Calculated properties

PBEsol, at 300 K with vibrations, on the crystal relaxed again in that gives Ti3GeC2 (P63/mmc) a unit cell volume (12 atoms) of 145.4 Å³.
PBE+D3 predicts that zinc-blende HgTe has a unit cell volume of 280.2 Å³ and a number of formula units Z of 4.